We ran r²SCAN on La4Co2Sn in Cc and found that its energy above hull (E_hull) is 147 meV/atom, its cohesive energy per atom is 4.28 eV/atom, its DOS at E_F is 0.54 per eV per atom, its bare Sommerfeld coefficient is 8.89 mJ/(mol K²), its mass density is 6.92 g cm⁻³ and its SOC-corrected formation energy is -0.223 eV/atom.
We ran r²SCAN on Ti₆CoNi₂ in Amm2 and found that its energy above hull (E_hull) is 83 meV/atom, its cohesive energy per atom is 4.88 eV/atom, its DOS at E_F is 0.63 per eV per atom, its bare Sommerfeld coefficient is 13.23 mJ/(mol K²) and its mass density is 5.68 g cm⁻³.
We ran r²SCAN on Nb₃Fe₈Rh in P3m1 and found that its energy above hull (E_hull) is 62 meV/atom, its cohesive energy per atom is 5.21 eV/atom, its DOS at E_F is 1.04 per eV per atom, its bare Sommerfeld coefficient is 29.4 mJ/(mol K²) and its mass density is 8.59 g cm⁻³.
We ran r²SCAN on Y₃Cu₂Ga₇ in Cmmm and found that its energy above hull (E_hull) is 47 meV/atom, its cohesive energy per atom is 3.91 eV/atom, its DOS at E_F is 0.38 per eV per atom, its bare Sommerfeld coefficient is 10.8 mJ/(mol K²) and its mass density is 6.57 g cm⁻³.
We ran PBEsol+DMFT at 600 K with a fixed double counting on Ti₃WMo₂B₄ in Amm2 and found that its proportion of states on the magnetic ions at the poorer edge of the DMFT band gap, defined as 0 if the gap is absent or set by a broad band is 0.00 % and its electronic heat capacity coefficient by DMFT is 9.39 mJ/(mol K²).
When Y₃HfRh₄ in P4/mmm is calculated with r²SCAN, the energy above hull (E_hull) is 6 meV/atom, the cohesive energy per atom is 5.95 eV/atom, the DOS at E_F is 0.51 per eV per atom, the bare Sommerfeld coefficient is 9.60 mJ/(mol K²), the mass density is 9.23 g cm⁻³ and the SOC-corrected formation energy is -0.886 eV/atom.
We ran PBEsol+DMFT on rhodium monoboride (RhB) in I4/mmm and found that its Sommerfeld parameter γ is 0.800 mJ/(mol K²).
When NaRhUSe₃ in Cmcm is calculated with r²SCAN, the energy above hull (E_hull) is 108 meV/atom, the cohesive energy per atom is 4.41 eV/atom, the DOS at E_F is 0.39 per eV per atom, the bare Sommerfeld coefficient is 5.46 mJ/(mol K²), the mass density is 7.06 g cm⁻³ and the SOC-corrected formation energy is -1.162 eV/atom.
We ran r²SCAN on La₂Fe₃Sn₅ in C2/m and found that its energy above hull (E_hull) is 185 meV/atom, its cohesive energy per atom is 4.08 eV/atom, its DOS at E_F is 0.43 per eV per atom, its bare Sommerfeld coefficient is 10.1 mJ/(mol K²), its mass density is 7.58 g cm⁻³ and its SOC-corrected formation energy is -0.264 eV/atom.
We ran PBEsol+DMFT on Pt₂Ni₈Ga(110) in C2/m (slab thickness = 3.5 Å) and found that its Sommerfeld parameter γ is 217.8 mJ/(mol K²).
When TaV₂WTe₈ in Imm2 (at the lattice parameters of TaNb₂WTe₈) is calculated with PBEsol+DMFT, the Sommerfeld parameter γ is 50.27 mJ/(mol K²).
We ran r²SCAN on triiron tetraselenide (Fe3Se4) in P1̄ and found that its energy above hull (E_hull) is 108 meV/atom, its cohesive energy per atom is 3.75 eV/atom, its DOS at E_F is 0.31 per eV per atom, its bare Sommerfeld coefficient is 5.11 mJ/(mol K²) and its mass density is 5.56 g cm⁻³. As measured, Fe3Se4 (monoclinic, pseudo NiAs type, C2/m) has a density of 6.52 g/cm³ (powder, 293 K, X-ray density from cell, neutron diffraction).
We ran r²SCAN+rVV10 on InPSeS3 in P1 and found that its isochoric molar heat capacity at 50 K is 43.2 J/(mol K), its isochoric molar heat capacity at 100 K is 78.0 J/(mol K), its isochoric molar heat capacity at 200 K is 115.2 J/(mol K), its isochoric molar heat capacity at 298 K is 130.2 J/(mol K), its isochoric molar heat capacity at 600 K is 144.0 J/(mol K) and its isochoric molar heat capacity at 1000 K is 147.6 J/(mol K).
We ran PBEsol+DMFT on ZrNb in P4/nmm and found that its Sommerfeld parameter γ is 7.710 mJ/(mol K²). When Nb0.5Zr0.5 (alloy, bcc, Im-3m) is measured, the Sommerfeld coefficient is 8.3 mJ/(mol K²).
We ran r²SCAN on CoSn in P6/mmm and found that its phonon contribution to the entropy (T = 50 K) is 6.2 J/(mol K), its phonon contribution to the entropy (T = 100 K) is 22.6 J/(mol K), its phonon contribution to the entropy (T = 200 K) is 49.8 J/(mol K), its phonon contribution to the entropy (T = 298 K) is 68.2 J/(mol K), its phonon contribution to the entropy (T = 600 K) is 102.0 J/(mol K) and its phonon contribution to the entropy (T = 1000 K) is 127.2 J/(mol K). Experiment gives it a standard entropy of 71.6 J/(mol K) (298 K).
We ran r²SCAN on SrAu₂Ga₃ in C2/m and found that its energy above hull (E_hull) is 68 meV/atom, its cohesive energy per atom is 3.35 eV/atom, its DOS at E_F is 0.38 per eV per atom, its bare Sommerfeld coefficient is 5.46 mJ/(mol K²), its mass density is 8.92 g cm⁻³ and its SOC-corrected formation energy is -0.510 eV/atom.
We ran r²SCAN+rVV10 on Tl₂PuSnS₄ in P2/m and found that its energy above hull (E_hull) is 44 meV/atom, its cohesive energy per atom is 4.00 eV/atom, its DOS at E_F is 0.23 per eV per atom, its bare Sommerfeld coefficient is 4.32 mJ/(mol K²), its mass density is 7.11 g cm⁻³ and its SOC-corrected formation energy is -0.941 eV/atom.
When ScFe₄P₂ in P4₂/mnm is calculated with r²SCAN, the phonon contribution to the entropy (T = 50 K) is 11.9 J/(mol K), the phonon contribution to the entropy (T = 100 K) is 49.0 J/(mol K), the phonon contribution to the entropy (T = 200 K) is 126.7 J/(mol K), the phonon contribution to the entropy (T = 298 K) is 185.5 J/(mol K), the phonon contribution to the entropy (T = 600 K) is 300.3 J/(mol K) and the phonon contribution to the entropy (T = 1000 K) is 387.8 J/(mol K).
We ran r²SCAN, harmonic, at constant volume on tungsten monophosphide (WP) in P6̄m2 and found that its harmonic phonon specific heat C_ph at 298 K using the r2SCAN functional is 42.6 J/(mol K).
We ran r²SCAN+rVV10 on Ca5Sb3 in P63/mcm and found that its energy above hull (E_hull) is 9 meV/atom, its cohesive energy per atom is 3.62 eV/atom, its DOS at E_F is 0.09 per eV per atom, its bare Sommerfeld coefficient is 1.76 mJ/(mol K²), its mass density is 3.85 g cm⁻³ and its SOC-corrected formation energy is -1.186 eV/atom.
We ran r²SCAN on La₄GaGe₃ in Pmm2 and found that its energy above hull (E_hull) is 40 meV/atom, its cohesive energy per atom is 4.67 eV/atom, its DOS at E_F is 0.46 per eV per atom, its bare Sommerfeld coefficient is 8.72 mJ/(mol K²) and its mass density is 6.41 g cm⁻³.
When Mg3HfAu4 in P4/mmm is calculated with r²SCAN, the energy above hull (E_hull) is 24 meV/atom, the cohesive energy per atom is 3.73 eV/atom, the DOS at E_F is 0.38 per eV per atom, the bare Sommerfeld coefficient is 7.12 mJ/(mol K²), the mass density is 12.01 g cm⁻³ and the SOC-corrected formation energy is -0.592 eV/atom.
We ran r²SCAN+rVV10 on Cs₂Li₂VTe₄ in C222 and found that its energy above hull (E_hull) is 8 meV/atom, its cohesive energy per atom is 3.22 eV/atom, its DOS at E_F is 0.17 per eV per atom, its bare Sommerfeld coefficient is 3.60 mJ/(mol K²), its mass density is 4.39 g cm⁻³ and its SOC-corrected formation energy is -1.017 eV/atom.
When Zr₂AgAl in Pmmm is calculated with r²SCAN, the energy above hull (E_hull) is 102 meV/atom, the cohesive energy per atom is 4.70 eV/atom, the DOS at E_F is 0.78 per eV per atom, the bare Sommerfeld coefficient is 7.36 mJ/(mol K²) and the mass density is 6.75 g cm⁻³.
We ran r²SCAN on Sc₃HfZn₄ in P4/mmm and found that its energy above hull (E_hull) is 11 meV/atom, its cohesive energy per atom is 3.40 eV/atom, its DOS at E_F is 0.79 per eV per atom, its bare Sommerfeld coefficient is 14.80 mJ/(mol K²), its mass density is 6.54 g cm⁻³ and its SOC-corrected formation energy is -0.358 eV/atom.
When Ti₃NiIr₂GaAl₂ in Amm2 is calculated with r²SCAN, the energy above hull (E_hull) is 12 meV/atom, the cohesive energy per atom is 5.62 eV/atom, the DOS at E_F is 0.17 per eV per atom, the bare Sommerfeld coefficient is 3.60 mJ/(mol K²), the mass density is 8.95 g cm⁻³ and the SOC-corrected formation energy is -0.838 eV/atom.
When Co2HfGe in Fm-3m is calculated with r²SCAN, harmonic, at constant volume, the harmonic phonon specific heat C_ph at 298 K using the r2SCAN functional is 93.6 J/(mol K).
We ran PBEsol+DMFT on TaNbW₂Co₁₂ in Fmm2 and found that its Sommerfeld parameter γ is 90.94 mJ/(mol K²).
We ran r²SCAN+rVV10 on C24H20BRb in I-42m and found that its isochoric molar heat capacity at 50 K is 92 J/(mol K), its isochoric molar heat capacity at 100 K is 161 J/(mol K), its isochoric molar heat capacity at 200 K is 267 J/(mol K), its isochoric molar heat capacity at 298 K is 386 J/(mol K), its isochoric molar heat capacity at 600 K is 690 J/(mol K) and its isochoric molar heat capacity at 1000 K is 883 J/(mol K).
When Pt2Si in I4/mmm is calculated with r²SCAN, quasi-harmonic to first order, at constant pressure, with the electrons' part, if any, the r2SCAN isobaric heat capacity at 300 K is 70.5 J/(mol K).
When Hf4SbAs2P in P-6m2 is calculated with r²SCAN, the energy above hull (E_hull) is 74 meV/atom, the cohesive energy per atom is 5.70 eV/atom, the DOS at E_F is 0.24 per eV per atom, the bare Sommerfeld coefficient is 4.48 mJ/(mol K²), the mass density is 10.41 g cm⁻³ and the SOC-corrected formation energy is -1.063 eV/atom.
When Ag2NiSnS4 in Fmm2 is calculated with PBEsol+DMFT, the Sommerfeld parameter γ is 27.144 mJ/(mol K²).